{"formula": "Ti3Nb2Mo2", "sg": "C2/m", "xc": "r2SCAN", "unit cell volume [Å³]": 234.0, "number of formula units Z": 2, "volume per atom [Å³]": 16.71}
{"formula": "rhombohedral K₂InTiCl₆", "sg": "R3̄", "xc": "PBEsol", "unit cell volume (hexagonal axes) [Å³]": 860.6, "number of formula units Z": 3}
{"formula": "Ag3PO4", "sg": "Cm", "xc": "r2SCAN", "volume of the conventional unit cell (Z = 2) [Å³]": 224.5}
{"formula": "orthorhombic MoAg", "sg": "Pmma", "xc": "r2SCAN", "unit-cell volume (Z = 2) [Å³]": 64.99, "volume per atom [Å³]": 16.25}